Computed values

GaBPSb [No. 156] by DFT-LDA => calculated electronic band gap 0.64 eV